Within DFT (PBEsol), In2AlBAs4 (Amm2, no. 38) (biaxially strained by +2.25% in the (001) plane) (remark: without LO-TO splitting) is found to have a top zone-centre optical mode of 516 cm⁻¹.